DFT results

formula, symmetry, functional, result
L21 GdCu₂In, -, r²SCAN, states at the Fermi level per eV per atom of its element (Gd 5d) 0.66; states at the Fermi level per eV per atom of its element (Gd 4f) 0.021; states at the Fermi level per eV per atom of its element (Cu 3d) 0.088; states at the Fermi level per eV per atom of its element (In 5s) 0.013; states at the Fermi level per eV per atom of its element (In 5p) 0.36
intermetallic Nb₃Ag, No. 65, r²SCAN, states at the Fermi level per eV per atom of its element (Nb 4d) 0.69; states at the Fermi level per eV per atom of its element (Ag 4d) 0.067